DFT-PBEsol predicts that PbGe$_{2}$Te$_{3}$ (space group Cm) (+1% biaxial strain in the (001) plane) has a lowest optical-branch frequency at the BZ center (negative for an imaginary mode) of 38.52 1/cm. DFT (r2SCAN) predicts that Ba$_{2}$Zn$_{4}$Bi$_{3}$P (space group C222) has a lowest optical-branch frequency at the BZ center (negative for an imaginary mode) of 41.17 1/cm. PET-OMat-S+D3(BJ) (machine-learned potential) predicts that Hf2ZrS2Se4 (space group C2/m) (-1% biaxial strain in the (001) plane) has a lowest optical-branch frequency at the BZ center (negative for an imaginary mode) of 57.32 1/cm. SevenNet-0 (machine-learned potential) gives CoSi$_{2}$ (space group I4/mcm) a lowest optical-branch frequency at the BZ center (negative for an imaginary mode) of -95.05 1/cm. rVV10 predicts that SnBr$_{2}$ (space group C2/m) (at 4 GPa) has a lowest optical-branch frequency at the BZ center (negative for an imaginary mode) of 36.98 1/cm. hybrid DFT (HSE06) gives Cu$_{2}$In (space group Cmcm) a lowest optical-branch frequency at the BZ center (negative for an imaginary mode) of 76.26 1/cm. DFT (r2SCAN) gives Sb$_{2}$O$_{2}$S (space group C2/c) a lowest optical-branch frequency at the BZ center (negative for an imaginary mode) of -86.65 1/cm, a direction-averaged optical dielectric constant of 6.993 and a n$_{avg}$ (long-wavelength limit, mean over directions) of 2.644. SevenNet-0 (machine-learned potential) predicts that HfMn$_{2}$O$_{6}$ (space group P$\bar{3}$1m) (remark: not the ground state) has a lowest optical-branch frequency at the BZ center (negative for an imaginary mode) of 137.3 1/cm. DFT-PBEsol predicts that ZnIn$_{4}$As$_{4}$S (space group R3m) has a lowest optical-branch frequency at the BZ center (negative for an imaginary mode) of 30.73 1/cm. DFT (r2SCAN) gives zinc-blende AlP (+3% biaxial strain in the (111) plane, other dimensions held) a lowest optical-branch frequency at the BZ center (negative for an imaginary mode) of 403.7 1/cm, a direction-averaged optical dielectric constant of 7.432, a n$_{avg}$ (long-wavelength limit, mean over directions) of 2.726 and a birefringence Δn (n$_{e}$ − n$_{o}$) of -0.037. In the lab, unstrained AlP (cubic, F-43m) shows an electronic permittivity of 7.4. In the lab, unstrained AlP (zincblende, F-43m) shows a refractive index of 3 (298 K). DFT (r2SCAN) predicts that Cs$_{2}$CdZnF$_{6}$ (space group Fm$\bar{3}$m) has a lowest optical-branch frequency at the BZ center (negative for an imaginary mode) of 84.24 1/cm. EAM (force field) gives ZrGa2-type TiAl$_{2}$ a lowest optical-branch frequency at the BZ center (negative for an imaginary mode) of 128.2 1/cm. DFT (r2SCAN) gives MgCd$_{2}$S$_{3}$ (space group Immm) a lowest optical-branch frequency at the BZ center (negative for an imaginary mode) of 81.99 1/cm, a lattice thermal conductivity (κ$_{xx}$ + κ$_{yy}$ + κ$_{zz}$)/3 at 300 K of 3.019 W m-1 K-1 and an isotopically pure lattice thermal conductivity κ$_{pure}$ at 300 K, averaged over x, y and z of 3.032 W m-1 K-1. DFT (LDA) predicts that Ta$_{2}$NbIr (space group Fm$\bar{3}$m) has a lowest optical-branch frequency at the BZ center (negative for an imaginary mode) of 153.1 1/cm. DFT-PBEsol gives half-Heusler TiCoAs a lowest optical-branch frequency at the BZ center (negative for an imaginary mode) of 258.1 1/cm, a direction-averaged optical dielectric constant of 18.97, a n$_{avg}$ (long-wavelength limit, mean over directions) of 4.356 and a birefringence Δn (n$_{e}$ − n$_{o}$) of 0.000. DFT (r2SCAN) gives BaCaAs$_{2}$ (space group P$\bar{6}$m2) (+2% uniaxial strain along [1-100], other dimensions held) a lowest optical-branch frequency at the BZ center (negative for an imaginary mode) of 93.15 1/cm.